Cu4In4Se5S3 in Imm2, orthorhombic was studied in HSE06, where its median photon energy hν for optical transitions equals 5.138 eV. Within revTPSS, Rb2NaAlCl6 in Fm-3m, cubic is found to have a median photon energy hν for optical transitions of 10.21 eV. Within mBJ, CsSbN2 in Fd-3m is found to have a median photon energy hν for optical transitions of 7.164 eV. CaTiPb2O6 in F-43m, cubic (in the CaZrPb2O6 lattice) was studied in r2SCAN, where its median photon energy hν for optical transitions equals 5.353 eV. Within HSE06, orthorhombic bismuth metasilicate in Cmc21, orthorhombic is found to have a median photon energy hν for optical transitions of 8.378 eV. Within PBEsol, CdSnO3 (cadmium metastannate) in R-3c, rhombohedral is found to have a median photon energy hν for optical transitions of 7.505 eV.